First-principles data

LaCuZnGa₂ (I4̄m2, No. 119) by r²SCAN -> lowest zone-center optical phonon frequency (negative if imaginary) 55.45 1/cm
a-Sc₂O₃, gallium-on-scandium substitution (Ga_Sc), mean over sites by HSE06 (remark: this method failed its lab check; a learned potential made the glass) -> U_eff = E(q+1) + E(q−1) − 2E(q) at q = -1 -1.05 eV
LiZn2GaO4 (I-42m) by MACE-MPA-0 (machine-learned potential) -> single-crystal elastic constant C44 77.35 GPa, polycrystalline Poisson's ratio ν (Hill average) 0.311, longitudinal wave velocity of the polycrystalline aggregate 6.027 km/s, speed of sound (shear waves, polycrystal) 3.157 km/s, Debye temperature (elastic) 461.2 K
BaPdSe (Cmcm) by r²SCAN -> mean atomic volume 25.7 Å^3/atom
Fe₃Al₂Si₃ (001) (P1̄)/Th₂N₂Te (101) (I4/mmm) by r²SCAN+rVV10 with HSE06 band edges -> VBO (Fe₃Al₂Si₃ − Th₂N₂Te) 0.99 eV, CBO (Fe₃Al₂Si₃ − Th₂N₂Te) -0.05 eV
YSc2Ag2 (Cmcm) by r²SCAN -> number of 4d electrons per yttrium atom in filled states 2.2, occupied Y 4d band centre relative to EF -1.64 eV, number of 3d electrons per scandium atom in filled states 1.8, occupied Sc 3d band centre relative to EF -1.16 eV, number of 4d electrons per silver atom in filled states 9.7, occupied Ag 4d band centre relative to EF -5.29 eV
Nb2RhCo2 (P4/mbm), Ni substituting for Rh, 1 in 6 by MACE-MPA-0 (machine-learned potential) -> substitution energy E_sub 0.74 eV
CaSnSb (P4/nmm, No. 129), 119Sn Mössbauer parameters by r²SCAN+rVV10 -> isomer shift at Sn nuclei (CaSnO₃ or SnO₂ standard) 2.43 mm/s, quadrupole splitting (QS) at the Sn site 1.13 mm/s, Sn-site Vzz -13.6 ×10²¹ V/m², EFG asymmetry parameter η at the Sn site 0.00
B2NP (P-4m2) by HSE06 -> theoretical min. direct gap 2.085 eV, direction-averaged hole mass mh (harmonic mean) 0.320 m_e, G_VRH 226.3 GPa, E_VRH 520.0 GPa, single-crystal elastic constant C11 552.4 GPa, single-crystal elastic constant C12 54.64 GPa
NiCu2Al (I-4m2), neutral Cu vacancy (site 1 of 2), 32-atom cell, from the pure elements by r²SCAN -> defect formation enthalpy ΔHf 1.19 eV
MoP₂ (Cmc2₁, No. 36), -1.5% uniaxial strain along [100] by LAK -> electronic density of states near the Fermi level (within about 0.2 eV) 0.144 states/eV per atom
CH₃GeNO (Pnma, No. 62) by HSE06+BSE -> Eb^exc of the direct-exciton ground state 2.338 eV, first bright exciton energy EX 4.662 eV, RI at 589 nm (incl. excitons) 1.742
ThHSI (R3m) by r²SCAN+rVV10 -> theoretical direct gap Eg,dir with spin-orbit coupling included 3.46 eV
Ti₄Nb₄Mo₄CoCu₃ (P4̄3m, No. 215) by PBEsol -> mean atomic volume 15.0 Å^3/atom
KNaLiAg₃P₂ (R3m, No. 160) by SOGGA11-X -> theoretical min. direct gap 2.668 eV, median photon energy of the optical transitions 5.177 eV
CaYCuTe₃ (P2₁/m, No. 11), at 300 K by r²SCAN+rVV10 -> κ_lat 1.4 W/m-K, monoisotopic lattice thermal conductivity 1.4 W/m-K, lattice thermal conductivity at a crystallite size of 100 nm 0.99 W/m-K, lattice contribution to the thermal diffusivity 1.0 mm²/s, volumetric heat capacity at constant volume 1.39 MJ/(m³ K), heat-capacity-weighted anharmonic linewidth (% of frequency) 4.4
Ti₂WO₆ (P3̄1m, No. 162) by r²SCAN -> m(Ti) 0.37 μB, m(W) 0.54 μB
LiCaRuF6 (P-31c) by r²SCAN -> me* (DOS) 24 m_e, CB effective density of states at room temperature 2.9e+21 cm⁻³, energy separation to the next conduction band of the same spin 0.00 eV, energy of the opposite-spin conduction band minimum above the CBM 1.57 eV, effective mass (holes) 37 m_e, hole density-of-states effective mass 17 m_e
CrFe₅Cu₂ (I4/mmm, No. 139) by r²SCAN (remark: doubtful) -> net spin moment 1.31 Bohr magnetons per atom
Sr₄AlSn₃ (Pmm2, No. 25) by r²SCAN -> mean imaginary part of the interband dielectric function from 800 to 2500 nm 8.5
Ni₂CoSe₂ (Ibam, No. 72) by HSE06 -> theoretical VBM–CBM gap 0.00 eV
Pr₅Ru₂O₁₂ (C2/m, No. 12) by r²SCAN -> stiffness coefficient c44 52.6 GPa, stiffness coefficient c55 62.3 GPa, stiffness coefficient c66 58.4 GPa, stiffness coefficient c15 12.2 GPa, stiffness coefficient c25 -0.7 GPa, stiffness coefficient c35 -1.1 GPa
C₂₀H₃₂CoN₆O₁₂ (P1̄, No. 2) by r²SCAN+rVV10 -> Co-site Vzz -16.9 ×10²¹ V/m², EFG asymmetry parameter η at the Co site 0.64, magnitude of the Co quadrupole coupling constant 172 MHz, max. NQR freq. (Co) 35.3 MHz
BaIn₂Sb₂ (P6₃/mmc, No. 194) by r²SCAN+rVV10 -> average Ba Bader charge 1.29 e, average In Bader charge 0.38 e, average Sb Bader charge -1.03 e